Simulation summary

When Lu2O3 (lutetium oxide) [R-3c, No. 167] (temperature: 300) is calculated with DFT (r2SCAN), the lattice thermal conductivity along [001] at 300 K obtained by solving the BTE with r2SCAN force constants is 15.29 W/(m K). Experimentally, Lu2O3 (Ia-3) has a thermal conductivity of 12.6 W/(m K) (single crystal, undoped). When CuCd2AlS4 [I-4] (temperature: 300) is calculated with DFT (r2SCAN), the lattice thermal conductivity along [001] at 300 K obtained by solving the BTE with r2SCAN force constants is 4.93 W/(m K). When CuGaTeS [I212121] (temperature: 300) is calculated with r²SCAN+rVV10, the lattice thermal conductivity along [001] at 300 K obtained by solving the BTE with r2SCAN force constants is 5.46 W/(m K). We ran r²SCAN+rVV10 on Mg3HgTe4 (magnesium mercury telluride) [P-43m, No. 215] (temperature: 300) and found that its lattice thermal conductivity along [001] at 300 K obtained by solving the BTE with r2SCAN force constants is 2.23 W/(m K). When AcPaO4 (actinium protactinium oxide) [R-3m, No. 166] (temperature: 300) is calculated with DFT (r2SCAN), the lattice thermal conductivity along [001] at 300 K obtained by solving the BTE with r2SCAN force constants is 9.13 W/(m K). We ran DFT (r2SCAN) on MgZnS2 (magnesium zinc sulfide) [Pna2_1, No. 33] (temperature: 300) and found that its lattice thermal conductivity along [001] at 300 K obtained by solving the BTE with r2SCAN force constants is 13.77 W/(m K). We ran DFT (r2SCAN) on CdSb2O4 [P4_2/mbc, No. 135] (temperature: 300) and found that its lattice thermal conductivity along [001] at 300 K obtained by solving the BTE with r2SCAN force constants is 2.65 W/(m K). When LiBe2AlS4 (lithium beryllium aluminum sulfide) [Pc, No. 7] (temperature: 300) is calculated with DFT (r2SCAN), the lattice thermal conductivity along [001] at 300 K obtained by solving the BTE with r2SCAN force constants is 27.71 W/(m K). When wurtzite GaAs (temperature: 300) is calculated with r²SCAN+rVV10, the lattice thermal conductivity along [001] at 300 K obtained by solving the BTE with r2SCAN force constants is 37.81 W/(m K) and the gain in phonon thermal conductivity at 300 K on removing isotope scattering (r2SCAN with a dispersion correction) is 2.0 %. When GaAs (F-43m) is measured, the thermal conductivity is 46 W/(m K) (typical value). When MgCu2GeTe4 [I-4, No. 82] (temperature: 300) is calculated with r²SCAN+rVV10, the lattice thermal conductivity along [001] at 300 K obtained by solving the BTE with r2SCAN force constants is 5.19 W/(m K). We ran DFT (r2SCAN) on Mg2TeO5 [C2/c] (temperature: 300) and found that its lattice thermal conductivity along [001] at 300 K obtained by solving the BTE with r2SCAN force constants is 13.46 W/(m K).